Calculated properties

MgZr2Zn3 in P4/mmm by r2SCAN => unscreened Drude ħω_p 4.47 eV, minimum unscreened plasma energy over polarizations 3.26 eV, ħω of the lowest plasmon 14.53 eV, opaque-surface solar absorptance α_sol 42 %, T_lum (film thickness 10 nm) 25 %, energy width ΔE of the hyperbolic window 0.00 eV
ordered InTe₀.₅S₀.₅ in Pmn2₁, +2% uniaxial deformation along [001] by PBEsol (remark: doubtful: it relaxed to a cell whose proportions differ from the given one's by over 8%) => elastic strain energy 2.480 meV/atom, applied uniaxial stress (σ > 0 for tension) 1.436 GPa
Fe2AsP3 in Pm by r2SCAN => energy above the ground-state hull 29 meV/atom, E_coh 4.06 eV atom⁻¹, theoretical density 5.87 g/cm³
Zr₂NiAl in P2₁/m by r2SCAN => unsigned quadrupole coupling constant (QCC) of Al 7.32 MHz, max. NQR freq. (Al) 2.16 MHz
Tl₂US₂F₂ in C2/m by HSE06 => calculated E_g 1.72 eV
RbLi6SbO6 in R-3m by r2SCAN => 2p-projected electron count per O site in the occupied bands 5.3, oxygen 2p band centre (filled states only, valence band top at zero) -1.61 eV
wurtz-kesterite Li₂ZnSnS₄, p-type carriers by r²SCAN+SOC => S (300 K, doping 1e+18 cm⁻³) 567 μV K⁻¹, S (300 K, doping 1e+19 cm⁻³) 372 μV K⁻¹, S (300 K, doping 1e+20 cm⁻³) 199 μV K⁻¹, S (300 K, doping 1e+21 cm⁻³) 84 μV K⁻¹
Cs2RbMn2Br7 in I4/mmm by r²SCAN+U+rVV10 => electron density-of-states effective mass 0.45 m₀, CB effective density of states at 300 K 7.6e+18 cm^-3, spacing of the two lowest conduction bands in the spin channel of the CBM 0.14 eV, effective mass of holes 4.6 m₀, hole DOS effective mass 6.6 m₀, valence-band effective DOS at 300 K 4.3e+20 cm^-3
Sr6Ga2O in Fm-3m by vdW-DF => ΔE_f -0.90 eV atom⁻¹
Sr₂V₂O₇ (distrontium divanadate) in C2/m, strontium-site europium, growth conditions most conducive to defect formation by r²SCAN with HSE06 band edges => ΔE_f(q = +2) with the Fermi energy at the VBM -2.06 eV, ΔE_f(q = +1) with the Fermi energy at the VBM -2.48 eV, ΔE_f(q = 0) with the Fermi energy at the VBM 0.38 eV
La3Rh2Pt in P63/mmc by r2SCAN => calculated E_g 0.00 eV
Ag₃BrF₅ in C2/m by HSE06 => calculated minimum direct energy gap 1.02 eV
Ti₂PdIn in P4/mmm by r2SCAN => average QTAIM charge of Ti 1.12 e, average QTAIM charge of Pd -1.38 e, average QTAIM charge of In -0.85 e
HfVMo in Imma by r2SCAN => elongation ratio of the Wulff shape 1, equilibrium morphology flatness 1.01, weighted surface energy of the Wulff shape 2.62 J/m², energy of formation for a particle 5 nanometres in size 0.202 eV atom⁻¹, sphericity of the Wulff shape 0.97
Na₂HfTeO₆ in R-3 by r2SCAN => energy above the ground-state hull 0.0 meV/atom, E_coh 5.05 eV atom⁻¹, theoretical density 6.27 g/cm³, formation energy with SOC -2.256 eV atom⁻¹
SrGeOS₂ in P2₁2₁2₁, at T = 300 K by r2SCAN => lattice thermal conductivity κ_L of an individual 100 nm crystallite along the a axis 1.7 W/mK, κ_L along b in a single 100 nm grain 0.91 W/mK, lattice contribution to the thermal conductivity along c within one grain of size 100 nm 0.81 W/mK
HfZrTiNi4As4 in Pm by r2SCAN => unsigned quadrupole coupling constant (QCC) of Zr 14.1 MHz, max. NQR freq. (Zr) 4.16 MHz, EFG tensor eigenvalue V_zz for Ti -3.52 ×10²¹ V/m², asymmetry parameter η of the Ti EFG tensor 0.93, unsigned quadrupole coupling constant (QCC) of Ti 21.0 MHz, max. NQR freq. (Ti) 4.08 MHz
ordered Ba₁.₅Sr₁.₅BiN in P6₃/mmc by G0W0 from r²SCAN, before the exciton => calculated E_g (G0W0, no excitonic correction) 1.50 eV
Ba₂AuAs in R3m by r²SCAN+rVV10 shifted to the HSE06 gap => long-wavelength index of refraction 3.13, electronic dielectric constant 9.81, optical constant n at 589 nm 3.80, zero-frequency electronic birefringence Δn(0) 0.299, Δn at 589 nm 1.620, E_onset (direct absorption, α = 1/μm) 1.21 eV
RbZn₄P₃ in P4/mmm by r2SCAN => energy separation between the two highest valence bands 0.00 eV
Mg₁₂In₅Bi₂ in C2/m by r2SCAN => EFG tensor eigenvalue V_zz for Bi 17.2 ×10²¹ V/m², asymmetry parameter η of the Bi EFG tensor 0.01, unsigned quadrupole coupling constant (QCC) of Bi 176 MHz, max. NQR freq. (Bi) 29.3 MHz
YPtGa in Pnma by r2SCAN => unscreened Drude ħω_p 4.09 eV, minimum unscreened plasma energy over polarizations 3.40 eV, ħω of the lowest plasmon 14.25 eV, localized surface plasmon resonance quality factor −ε_1/ε_2 at 633 nm 0.16, opaque-surface solar absorptance α_sol 42 %, T_lum (film thickness 10 nm) 36 %
C2/c Ta2O5(100) on Pnma Ca2Si(001) by r²SCAN+rVV10 with HSE06 band edges => VBO (Ta₂O₅ relative to Ca₂Si) -4.21 eV, CBO (Ta₂O₅ relative to Ca₂Si) -0.20 eV
HfF4 in C2/c, at 300 K by r2SCAN => phononic part of the thermal conductivity 2.7 W/mK, phonon thermal conductivity of the isotopically pure crystal 2.7 W/mK, phonon thermal conductivity for a grain size of 100 nm 2.1 W/mK, lattice thermal diffusivity 0.96 mm²/s, isochoric volumetric heat capacity 2.85 MJ/(m³ K), heat-capacity-weighted anharmonic phonon linewidth as a percentage of frequency 4.0